compound & space group & case & method & remark & result \\
\hline
AgMg (110) coating on Ta-terminated 211 MAX-structured Ta$_{2}$AlC (0001) & - & - & r2SCAN+rVV10 & - & work of separation 3.40 J/m²; work of adhesion (capped at twice the metal surface energy) 2.18 J/m²; equilibrium contact angle 0 °; separation between the metal and substrate slabs 2.45 Å \\
InAs0.875Sb0.125/Al0.625Ga0.375Sb on GaSb(001) & - & - & HSE06 + spin-orbit coupling & - & conduction band step from InAs$_{0.875}$Sb$_{0.125}$ to Al$_{0.625}$Ga$_{0.375}$Sb 1.373 eV; valence band step from Al$_{0.625}$Ga$_{0.375}$Sb to InAs$_{0.875}$Sb$_{0.125}$ -0.207 eV; calculated E$_{g}$(InAs$_{0.875}$Sb$_{0.125}$) 0.135 eV; calculated E$_{g}$(Al$_{0.625}$Ga$_{0.375}$Sb) 1.302 eV \\
ordered ScMg$_{0.5}$Zn$_{2.5}$ & Amm2, No. 38 & - & r²SCAN & - & σ$_{abs}$/V for a small spherical nanoparticle in water at λ = 400–700 nm 19 μm²/μm³; σ$_{abs}$/V for a small spherical nanoparticle in water at λ = 700–1350 nm 5.2 μm²/μm³ \\
MgCrRh2 & P4/mmm & - & HSE & - & S-wave velocity of the polycrystalline material 3.009 km/s; θ$_{D}$^el 410.9 K \\
ZrSi$_{2}$C$_{3}$ & Pmm2, No. 25 & H$_{i}$[0] defect, 24-atom cell, from the pure elements & r2SCAN+rVV10+SOC & - & ΔE$_{f}$ 0.61 eV \\
WMo$_{2}$Te$_{2}$Se$_{4}$ & P3m1, No. 156 & - & r2SCAN+rVV10 & - & per-atom electron population of the occupied Te(5p) states 4.0; centre of gravity of the occupied Te 5p states with respect to the top of the valence band -3.18 eV; per-atom electron population of the occupied Se(4p) states 4.2; centre of gravity of the occupied Se 4p states with respect to the top of the valence band -3.83 eV \\
Sc$_{3}$AsSe$_{2}$ & Immm, No. 71 & - & r²SCAN & - & Fermi-level density of states 0.49 per eV per atom \\
BaMg2CoH8 & P-3m1 & - & r²SCAN & - & (ρλ)_max (worst transport axis) 30.2 ×10⁻¹⁶ Ω m² \\
cubic Li$_{3}$Sb (111) covered by hexagonal ZrB$_{2}$ (0001), fit 3 & - & - & r2SCAN+rVV10 with HSE06 band edges & this method failed a lab check: a barrier's change between two metals on one substrate & n-type Schottky barrier 1.15 eV; p-type Schottky barrier -0.118 eV \\
In$_{4}$NAs$_{3}$ & P3m1, No. 156 & +3% uniaxial strain along [0001] & r2SCAN+rVV10 & - & DOS near E$_{F}$ (about ±0.2 eV) 0.099 states/eV per atom; strain-induced change in total energy 7.678 meV per atom; uniaxial stress σ (positive in tension) 3.255 GPa \\
Te$_{0.56}$S$_{0.31}$As$_{0.13}$ glass & - & - & r2SCAN+rVV10 & a learned potential made the glass & harmonic lattice specific heat C$_{V}$ at 500 K 0.268 J/g·K; harmonic lattice specific heat C$_{V}$ at 600 K 0.270 J/g·K \\
CsInGa$_{2}$I$_{8}$ & R-3, No. 148 & - & r2SCAN+rVV10 & - & energy above the hull (EAH) 14 meV per atom; crystal binding energy relative to isolated atoms 2.55 eV/atom; mass density 4.50 g cm⁻³; DFT+SOC formation energy -0.776 eV/atom \\
RaPt2S4 & P21/m & - & r²SCAN & - & nearest-neighbour S–S distance 2.09 Å; nearest-neighbour Pt–S distance 2.33 Å; nearest-neighbour Ra–S distance 3.28 Å \\
Mg$_{14}$NiZn & P-6m2, No. 187 & - & r²SCAN & - & cell volume per atom 20.5 Å³/atom \\
WCl$_{3}$ & R-3c, No. 167 & - & HSE & doubtful: a missing or small moment may come from starting with too little spin, or none & lowest ω$_{opt}$(Γ) (< 0 if imaginary) 89.86 1/cm \\
In$_{2}$SnBi$_{2}$ & C2/m, No. 12 & - & r2SCAN+rVV10 & - & Drude plasma energy ħΩ_p 7.96 eV; rms electron group velocity at E$_{F}$ 12.2 ×10⁵ m/s; λ × ρ$_{0}$ 9.89 ×10⁻¹⁶ Ω m²; minimum plasma energy ħω_p 7.72 eV; ω$_{p}$,max 8.08 eV; resistivity–mean free path product along the best axis 9.64 ×10⁻¹⁶ Ω m² \\